Simulation summary

According to r²SCAN+rVV10, ZnSnAs2 (zinc tin arsenide) (space group P-4m2) has a CV,m at 50 K of 32.8 J/(mol K), a CV,m at 100 K of 64.4 J/(mol K), a CV,m at 200 K of 88.0 J/(mol K), a CV,m at 298 K of 94.0 J/(mol K), a CV,m at 600 K of 98.4 J/(mol K) and a CV,m at 1000 K of 99.2 J/(mol K). Experimentally, ZnSnAs2 (I-42d) has a heat capacity of 96.4 J/(mol K). At the r²SCAN level, Mg3ZnO4 (space group R-3m) shows a CV,m at 50 K of 8.8 J/(mol K), a CV,m at 100 K of 43.2 J/(mol K), a CV,m at 200 K of 116.0 J/(mol K), a CV,m at 298 K of 152.0 J/(mol K), a CV,m at 600 K of 185.6 J/(mol K) and a CV,m at 1000 K of 194.4 J/(mol K). At the r²SCAN+U level, Ba2LaWO6 (space group C2/m) shows a CV,m at 50 K of 61 J/(mol K), a CV,m at 100 K of 121 J/(mol K), a CV,m at 200 K of 184 J/(mol K), a CV,m at 298 K of 212 J/(mol K), a CV,m at 600 K of 238 J/(mol K) and a CV,m at 1000 K of 245 J/(mol K). At the r²SCAN level, BiIn2TaO8 (space group Cmmm) shows a CV,m at 50 K of 42 J/(mol K), a CV,m at 100 K of 104 J/(mol K), a CV,m at 200 K of 188 J/(mol K), a CV,m at 298 K of 234 J/(mol K), a CV,m at 600 K of 280 J/(mol K) and a CV,m at 1000 K of 292 J/(mol K). At the r²SCAN+rVV10 level, BiI3 (space group P-31m) shows a CV,m at 50 K of 69.2 J/(mol K), a CV,m at 100 K of 89.6 J/(mol K), a CV,m at 200 K of 97.2 J/(mol K), a CV,m at 298 K of 98.4 J/(mol K), a CV,m at 600 K of 99.6 J/(mol K) and a CV,m at 1000 K of 99.6 J/(mol K). Experiment gives BiI3 (R-3) a heat capacity of 105.6 J/(mol K) (298 K). At the r²SCAN level, YbGa4 (space group C2/m) shows a CV,m at 50 K of 56.0 J/(mol K), a CV,m at 100 K of 93.0 J/(mol K), a CV,m at 200 K of 114.5 J/(mol K), a CV,m at 298 K of 120.0 J/(mol K), a CV,m at 600 K of 123.5 J/(mol K) and a CV,m at 1000 K of 124.5 J/(mol K). According to r²SCAN+U, Co3Al2Si3O12 (space group Ia-3d) has a CV,m at 50 K of 38 J/(mol K), a CV,m at 100 K of 114 J/(mol K), a CV,m at 200 K of 248 J/(mol K), a CV,m at 298 K of 332 J/(mol K), a CV,m at 600 K of 440 J/(mol K) and a CV,m at 1000 K of 476 J/(mol K). At the r²SCAN level, ZnGeAsP (space group Cc) shows a CV,m at 50 K of 23.6 J/(mol K), a CV,m at 100 K of 52.4 J/(mol K), a CV,m at 200 K of 80.8 J/(mol K), a CV,m at 298 K of 90.0 J/(mol K), a CV,m at 600 K of 97.2 J/(mol K) and a CV,m at 1000 K of 98.8 J/(mol K). According to r²SCAN, Bi2(SeO3)3 (bismuth selenite) (space group P21/c) has a CV,m at 50 K of 77 J/(mol K), a CV,m at 100 K of 150 J/(mol K), a CV,m at 200 K of 230 J/(mol K), a CV,m at 298 K of 274 J/(mol K), a CV,m at 600 K of 325 J/(mol K) and a CV,m at 1000 K of 340 J/(mol K). At the r²SCAN level, Co5MnSe8 (space group F-43m) shows a CV,m at 50 K of 69 J/(mol K), a CV,m at 100 K of 192 J/(mol K), a CV,m at 200 K of 294 J/(mol K), a CV,m at 298 K of 322 J/(mol K), a CV,m at 600 K of 342 J/(mol K) and a CV,m at 1000 K of 347 J/(mol K). At the r²SCAN+U level, Mg2FeTeO6 (space group P1) shows a CV,m at 50 K of 16 J/(mol K), a CV,m at 100 K of 60 J/(mol K), a CV,m at 200 K of 140 J/(mol K), a CV,m at 298 K of 184 J/(mol K), a CV,m at 600 K of 229 J/(mol K) and a CV,m at 1000 K of 242 J/(mol K). At the r²SCAN level, cadmium metagermanate perovskite (CdGeO3) (space group Pnma) shows a CV,m at 50 K of 14.0 J/(mol K), a CV,m at 100 K of 39.5 J/(mol K), a CV,m at 200 K of 77.5 J/(mol K), a CV,m at 298 K of 97.0 J/(mol K), a CV,m at 600 K of 116.0 J/(mol K) and a CV,m at 1000 K of 121.5 J/(mol K). At the r²SCAN level, T′-Nd2CuO4 (space group I4/mmm) shows a CV,m at 50 K of 25.2 J/(mol K), a CV,m at 100 K of 67.2 J/(mol K), a CV,m at 200 K of 121.1 J/(mol K), a CV,m at 298 K of 145.6 J/(mol K), a CV,m at 600 K of 165.9 J/(mol K) and a CV,m at 1000 K of 171.5 J/(mol K). At the r²SCAN+rVV10 level, Ba5Bi3O (space group I4/mcm) shows a CV,m at 50 K of 143.1 J/(mol K), a CV,m at 100 K of 188.1 J/(mol K), a CV,m at 200 K of 212.4 J/(mol K), a CV,m at 298 K of 218.7 J/(mol K), a CV,m at 600 K of 223.2 J/(mol K) and a CV,m at 1000 K of 224.1 J/(mol K). According to r²SCAN, YAuSnS3 (space group Pnma) has a CV,m at 50 K of 53.4 J/(mol K), a CV,m at 100 K of 94.2 J/(mol K), a CV,m at 200 K of 129.0 J/(mol K), a CV,m at 298 K of 139.2 J/(mol K), a CV,m at 600 K of 147.0 J/(mol K) and a CV,m at 1000 K of 148.8 J/(mol K). At the r²SCAN level, YCu6O8Br (space group Fm-3m) shows a CV,m at 50 K of 56 J/(mol K), a CV,m at 100 K of 136 J/(mol K), a CV,m at 200 K of 254 J/(mol K), a CV,m at 298 K of 317 J/(mol K), a CV,m at 600 K of 374 J/(mol K) and a CV,m at 1000 K of 390 J/(mol K). At the r²SCAN level, Ca4Ta2O9 (space group P21/c) shows a CV,m at 50 K of 44 J/(mol K), a CV,m at 100 K of 126 J/(mol K), a CV,m at 200 K of 238 J/(mol K), a CV,m at 298 K of 294 J/(mol K), a CV,m at 600 K of 350 J/(mol K) and a CV,m at 1000 K of 364 J/(mol K). At the r²SCAN level, SrLaCuGaO5 (space group Cm) shows a CV,m at 50 K of 36.9 J/(mol K), a CV,m at 100 K of 92.7 J/(mol K), a CV,m at 200 K of 155.7 J/(mol K), a CV,m at 298 K of 184.5 J/(mol K), a CV,m at 600 K of 212.4 J/(mol K) and a CV,m at 1000 K of 219.6 J/(mol K). At the r²SCAN+U level, ZnNi4O8 (space group R-3m) shows a CV,m at 50 K of 21 J/(mol K), a CV,m at 100 K of 65 J/(mol K), a CV,m at 200 K of 162 J/(mol K), a CV,m at 298 K of 226 J/(mol K), a CV,m at 600 K of 294 J/(mol K) and a CV,m at 1000 K of 313 J/(mol K). According to r²SCAN, Sm2O2Se (space group P-3m1) has a CV,m at 50 K of 26.5 J/(mol K), a CV,m at 100 K of 60.5 J/(mol K), a CV,m at 200 K of 95.0 J/(mol K), a CV,m at 298 K of 109.0 J/(mol K), a CV,m at 600 K of 120.5 J/(mol K) and a CV,m at 1000 K of 123.0 J/(mol K). At the r²SCAN level, Ge(SeO3)2 (space group Pa-3) shows a CV,m at 50 K of 26.1 J/(mol K), a CV,m at 100 K of 67.5 J/(mol K), a CV,m at 200 K of 126.0 J/(mol K), a CV,m at 298 K of 161.1 J/(mol K), a CV,m at 600 K of 203.4 J/(mol K) and a CV,m at 1000 K of 216.0 J/(mol K). According to r²SCAN+rVV10, ZnGa2Te4 (zinc gallium telluride) (space group I-42m) has a CV,m at 50 K of 74.9 J/(mol K), a CV,m at 100 K of 129.5 J/(mol K), a CV,m at 200 K of 160.3 J/(mol K), a CV,m at 298 K of 168.0 J/(mol K), a CV,m at 600 K of 172.9 J/(mol K) and a CV,m at 1000 K of 174.3 J/(mol K). Experimentally, ZnGa2Te4 (phase not stated) has a heat capacity of 174.8 J/(mol K) (300 K, smoothed values). According to r²SCAN, MgMoO4 (magnesium molybdate) (space group Cmcm) has a CV,m at 50 K of 14.4 J/(mol K), a CV,m at 100 K of 44.4 J/(mol K), a CV,m at 200 K of 87.0 J/(mol K), a CV,m at 298 K of 108.6 J/(mol K), a CV,m at 600 K of 135.0 J/(mol K) and a CV,m at 1000 K of 144.0 J/(mol K). Measurements on MgMoO4 (C2/m) find a heat capacity of 26.57 cal/(mol K) (298 K). According to r²SCAN, La2CuRhO6 (space group R-3) has a CV,m at 50 K of 42 J/(mol K), a CV,m at 100 K of 100 J/(mol K), a CV,m at 200 K of 173 J/(mol K), a CV,m at 298 K of 207 J/(mol K), a CV,m at 600 K of 237 J/(mol K) and a CV,m at 1000 K of 245 J/(mol K). At the r²SCAN+U level, InSnMoO6 (space group P42nm) shows a CV,m at 50 K of 20.7 J/(mol K), a CV,m at 100 K of 64.8 J/(mol K), a CV,m at 200 K of 131.4 J/(mol K), a CV,m at 298 K of 169.2 J/(mol K), a CV,m at 600 K of 207.0 J/(mol K) and a CV,m at 1000 K of 217.8 J/(mol K). According to r²SCAN+rVV10, C8H16Au2N8Zn (space group C2/m) has a CV,m at 50 K of 112 J/(mol K), a CV,m at 100 K of 196 J/(mol K), a CV,m at 200 K of 312 J/(mol K), a CV,m at 298 K of 392 J/(mol K), a CV,m at 600 K of 556 J/(mol K) and a CV,m at 1000 K of 679 J/(mol K). At the r²SCAN+rVV10 level, SrIn2Se2S2 (space group Cccm) shows a CV,m at 50 K of 64.4 J/(mol K), a CV,m at 100 K of 116.9 J/(mol K), a CV,m at 200 K of 154.0 J/(mol K), a CV,m at 298 K of 164.5 J/(mol K), a CV,m at 600 K of 172.2 J/(mol K) and a CV,m at 1000 K of 173.6 J/(mol K). At the r²SCAN level, MnPd4 (space group I4/m) shows a CV,m at 50 K of 40.0 J/(mol K), a CV,m at 100 K of 87.5 J/(mol K), a CV,m at 200 K of 113.5 J/(mol K), a CV,m at 298 K of 119.5 J/(mol K), a CV,m at 600 K of 123.5 J/(mol K) and a CV,m at 1000 K of 124.0 J/(mol K). According to r²SCAN, B2 YIr has a CV,m at 50 K of 20.0 J/(mol K), a CV,m at 100 K of 37.4 J/(mol K), a CV,m at 200 K of 46.2 J/(mol K), a CV,m at 298 K of 48.2 J/(mol K), a CV,m at 600 K of 49.4 J/(mol K) and a CV,m at 1000 K of 49.8 J/(mol K). At the r²SCAN+rVV10 level, Hg2CdTe3 (space group Cc) shows a CV,m at 50 K of 88.2 J/(mol K), a CV,m at 100 K of 126.6 J/(mol K), a CV,m at 200 K of 143.4 J/(mol K), a CV,m at 298 K of 146.4 J/(mol K), a CV,m at 600 K of 148.8 J/(mol K) and a CV,m at 1000 K of 149.4 J/(mol K). At the r²SCAN+rVV10 level, RbAl(NH2)4 (space group P4/n) shows a CV,m at 50 K of 41 J/(mol K), a CV,m at 100 K of 78 J/(mol K), a CV,m at 200 K of 134 J/(mol K), a CV,m at 298 K of 176 J/(mol K), a CV,m at 600 K of 238 J/(mol K) and a CV,m at 1000 K of 273 J/(mol K). According to r²SCAN+rVV10, Y2SnSe4 (space group C2/m) has a CV,m at 50 K of 75.6 J/(mol K), a CV,m at 100 K of 133.0 J/(mol K), a CV,m at 200 K of 162.4 J/(mol K), a CV,m at 298 K of 168.7 J/(mol K), a CV,m at 600 K of 172.9 J/(mol K) and a CV,m at 1000 K of 174.3 J/(mol K).